Computed values

Crystal	Space group	Theory	Result
Au2 Si1	C2/m	r2SCAN meta-GGA	volume of the unit cell 214.0 Å³; number of atoms in the cell 12
In2 Li1 Ti3	P2/m	r2SCAN meta-GGA	volume of the unit cell 111.1 Å³; number of atoms in the cell 6
Ag6 Cu3 In2	C2/m	MACE-MPA-0 (machine-learned potential)	volume of the unit cell 376.5 Å³; number of formula units Z 2; volume per atom 17.11 Å³
As1 Cu1 Se4	C2/m	r2SCAN+D3(BJ)	volume of the unit cell 235.0 Å³; number of formula units Z 2